Formula  Symmetry  Case  Functional  Calculated VBM–CBM gap [eV]
TlReO<sub>4</sub> (thallous perrhenate)  I4<sub>1</sub>/a, No. 88  -  HSE06 hybrid DFT  4.06
L12-ordered Pt<sub>3</sub>Co  -  uniaxially strained by +1.5% along [110]  PBEsol+DMFT  0.00